r2SCAN+U gives Al4Cr2O9 (space group P-3c1) an average Bader charge of Al of 2.59 e, an average Bader charge of Cr of 1.86 e and an average Bader charge of O of -1.56 e.
r2SCAN+rVV10 with HSE06 band edges predicts that interstitial O in SnB2O3F2 (space group P31m) (remark: further charges may be stable) has a full width at half maximum of the emission band at 300 K for hole capture at charge -1 of 0.85 eV.
HSE06, on the structure from r2SCAN+U predicts that Na5Mn2GaF12 (space group P-1) has an optical dielectric constant of 2.00.
mBEEF gives CoCr (space group R3̄m) a density of states within about 0.2 eV of the Fermi energy of 1.167 states/eV per atom, an average electron speed at the Fermi level of 3.658 10⁵ m/s and an energy relative to the P4/mmm phase of 158.0 meV per atom.